Hf2Si (I4/mcm); DFT-r2SCAN; unscreened plasma energy ħω_pl: 3.6 eV; RMS Fermi speed: 0.47 ×10⁶ m/s; Allen–Dynes logarithmically averaged phonon energy: 17 meV; ħω̄_2: 21 meV; electron-phonon coupling constant λ times mean square phonon energy: 100 meV²; phonon energy at which the cumulative electron-phonon coupling λ(ω) reaches half its total: 15 meV
Rh₃ScB (Pm3̄m); DFT-r2SCAN; unscreened plasma energy ħω_pl: 3.7 eV; RMS Fermi speed: 0.33 ×10⁶ m/s; Fermi-level density of states g(E_F) summed over spin: 0.68 per eV per atom; electron-phonon coupling strength: 0.32; transport EPC parameter: 0.34; λ_tr-weighted median phonon energy: 16 meV
IrPtBa₂N₂ (Pmmm); DFT-r2SCAN; unscreened plasma energy ħω_pl: 4.7 eV; RMS Fermi speed: 0.78 ×10⁶ m/s; Fermi-level density of states g(E_F) summed over spin: 0.29 per eV per atom; electron-phonon coupling strength: 0.11; transport EPC parameter: 0.14; λ_tr-weighted median phonon energy: 22 meV